Calculated properties

r2SCAN shifted to the HSE06 gap run on RhVO4 in I41md finished: refractive index in the long-wavelength limit = 3.46, optical dielectric constant = 12.0, index of refraction n for 589 nm light = 5.01, double refraction at long wavelengths = 0.261, optical birefringence at 589 nm = 0.737, direct absorption onset at α = 1 μm⁻¹ = 1.73 eV
r2SCAN+rVV10 shifted to the HSE06 gap run on Gd2SiAt2 in P-3m1 finished: refractive index in the long-wavelength limit = 3.63, optical dielectric constant = 13.2, index of refraction n for 589 nm light = 2.49, double refraction at long wavelengths = 0.987, optical birefringence at 589 nm = 1.371, direct absorption onset at α = 1 μm⁻¹ = 0.72 eV
r2SCAN shifted to the HSE06 gap run on Na2CuF6 in P21/c, #14 finished: refractive index in the long-wavelength limit = 1.72, optical dielectric constant = 2.95, index of refraction n for 589 nm light = 1.85, double refraction at long wavelengths = 0.125, optical birefringence at 589 nm = 0.164, direct absorption onset at α = 1 μm⁻¹ = 2.25 eV
r2SCAN+rVV10 shifted to the HSE06 gap run on AgSbSe in Pnma, #62 finished: refractive index in the long-wavelength limit = 3.48, optical dielectric constant = 12.1, index of refraction n for 589 nm light = 3.42, double refraction at long wavelengths = 0.305, optical birefringence at 589 nm = 0.222, direct absorption onset at α = 1 μm⁻¹ = 0.77 eV
r2SCAN shifted to the HSE06 gap run on Ag2Sb2S5 in P-1, #2 finished: refractive index in the long-wavelength limit = 3.14, optical dielectric constant = 9.84, index of refraction n for 589 nm light = 4.17, double refraction at long wavelengths = 1.026, optical birefringence at 589 nm = 2.335, direct absorption onset at α = 1 μm⁻¹ = 1.85 eV
r2SCAN shifted to the HSE06 gap run on NaLiRhF5 in C2/c, #15 finished: refractive index in the long-wavelength limit = 1.57, optical dielectric constant = 2.47, index of refraction n for 589 nm light = 1.60, double refraction at long wavelengths = 0.071, optical birefringence at 589 nm = 0.097, reciprocal dispersive power = 30
r2SCAN shifted to the HSE06 gap run on Mg2SeS in I-42d, #122 finished: refractive index in the long-wavelength limit = 2.03, optical dielectric constant = 4.13, index of refraction n for 589 nm light = 2.10, double refraction at long wavelengths = 0.001, optical birefringence at 589 nm = 0.000, reciprocal dispersive power = 21
r2SCAN shifted to the HSE06 gap run on Rb3Na2RhF9 in P-3m1, #164 finished: refractive index in the long-wavelength limit = 1.56, optical dielectric constant = 2.44, index of refraction n for 589 nm light = 1.60, double refraction at long wavelengths = 0.090, optical birefringence at 589 nm = 0.182, direct absorption onset at α = 1 μm⁻¹ = 1.67 eV
r2SCAN shifted to the HSE06 gap run on MgAl2TiO6 in R3, #146 finished: refractive index in the long-wavelength limit = 1.92, optical dielectric constant = 3.68, index of refraction n for 589 nm light = 1.95, double refraction at long wavelengths = 0.062, optical birefringence at 589 nm = 0.069, reciprocal dispersive power = 37
r2SCAN+U shifted to the HSE06 gap run on KSrCrO4 in Pnma, #62 finished: refractive index in the long-wavelength limit = 1.87, optical dielectric constant = 3.50, index of refraction n for 589 nm light = 1.96, double refraction at long wavelengths = 0.013, optical birefringence at 589 nm = 0.060, direct absorption onset at α = 1 μm⁻¹ = 2.24 eV
r2SCAN shifted to the HSE06 gap run on LaF3 in Pmmn, #59 finished: refractive index in the long-wavelength limit = 1.64, optical dielectric constant = 2.70, index of refraction n for 589 nm light = 1.65, double refraction at long wavelengths = 0.023, optical birefringence at 589 nm = 0.024, reciprocal dispersive power = 96; vs measured: LaF3 (P-3c1): refractive index = 1.6 (single crystal, at 550 nm, birefringent)
r2SCAN+rVV10 shifted to the HSE06 gap run on Cs3Tb2DyS6 in C2/m finished: refractive index in the long-wavelength limit = 2.18, optical dielectric constant = 4.75, index of refraction n for 589 nm light = 2.28, double refraction at long wavelengths = 0.058, optical birefringence at 589 nm = 0.074, reciprocal dispersive power = 15